r²SCAN+U predicts that Sr16Co7MnTe8O48 (P-1) has a formation energy from the elements of -2.27 eV atom⁻¹.